r2SCAN gives Ba3Ca3Mn2N8 (P2_12_12_1) a magnetic moment per formula unit of 2.00 μB.
r2SCAN gives Ba3Ir7Zn4In4 (Cmmm) a magnetic moment per formula unit of 0.63 μB.
PBEsol gives Sc2Si (Pnma) a magnetic moment per formula unit of 0.00 μB.
PBEsol+SOC gives ZrNb3CrN5 (Imm2) (remark: another spin order may be lower) a magnetic moment per formula unit of 1.53 μB.